Simulation summary

| compound | space group | system | method | remark | result |
|---|---|---|---|---|---|
| C13H8ClNO3 | P-1 | - | r2SCAN+rVV10 | - | 2p orbital population per C atom (occupied states) 2.7; carbon 2p band centre (filled states only, valence band top at zero) -4.80 eV; 1s orbital population per H atom (occupied states) 0.7; hydrogen 1s band centre (filled states only, valence band top at zero) -5.33 eV; 2p orbital population per O atom (occupied states) 4.3; oxygen 2p band centre (filled states only, valence band top at zero) -4.28 eV |
| cubic Ba2ScGeO6 | No. 225 | - | r2SCAN | - | Curie point Tc 130 K; mean-field critical temperature 170 K; paramagnetic Curie temperature θp 170 K; total magnon bandwidth W_mag 797 meV |
| I4/mmm SrGa4(112) on I-43m Li3NbO4(110) | - | - | r2SCAN+rVV10 with HSE06 band edges | this method failed a lab check: a barrier's change between two metals on one substrate | Schottky barrier Φn 1.06 eV; Schottky barrier Φp 4.42 eV |
| orthorhombic intermetallic Ba8Sr2Zn | No. 71 | - | r2SCAN | - | Ba 5d projected DOS at the Fermi level (states/eV per Ba atom) 0.75; Sr 4d projected DOS at the Fermi level (states/eV per Sr atom) 0.47; Zn 3d projected DOS at the Fermi level (states/eV per Zn atom) 0.004 |
| tetragonal Zr2NiRuSb2 (zirconium nickel ruthenium antimonide) | No. 122 | p-type carriers | HSE06 + SOC | - | maximum power factor divided by relaxation time at room temperature with a Seebeck coefficient magnitude of at least 100 μV/K 11 ×10¹⁰ W/(m K² s) |
| tetragonal ScMnCoP2 (scandium manganese cobalt phosphide) | No. 119 | - | r2SCAN | - | 3p orbital population per P atom (occupied states) 3.6; centre of gravity of the occupied P 3p states with respect to the Fermi energy -5.46 eV |
| trigonal Fe2Ga2S5 (iron gallium sulfide) | No. 164 | 2D slab, 2 layers thick | r2SCAN+rVV10 | not the ground state | net spin moment 0.89 μB/atom |
| tetragonal NdZn2Ge2 (neodymium zinc germanide) | No. 139 | - | r2SCAN | 4f levels left out | theoretical energy band gap 0.00 eV |
| trigonal Cu2ScInO4 (copper scandium indium oxide) | No. 164 | Sc-site Zr | DD-RSH-CAM | further charges may be stable | (0/+) donor level above the valence band 2.82 eV; donor ionization energy (0/+) 0.07 eV |
| amorphous Si74Al26 oxynitride with 37% N | - | - | r2SCAN+rVV10 | a learned potential made the glass | mass density 2.853 g cm⁻³; elastic modulus 147 GPa; avg. CN of cations 4.08; avg. bond length 1.721 angstrom; per-atom formation energy -2.24 eV per atom |
| monoclinic ZnCdSn4O6 (zinc cadmium tin oxide) | No. 6 | P = 5 GPa | PBEsol | - | theoretical min. direct gap 1.351 eV |
| orthorhombic BaZr4N6 (barium zirconium nitride) | No. 63 | - | r2SCAN | - | avg. Bader charge (Ba) 1.40 e; avg. Bader charge (Zr) 2.31 e; avg. Bader charge (N) -1.77 e |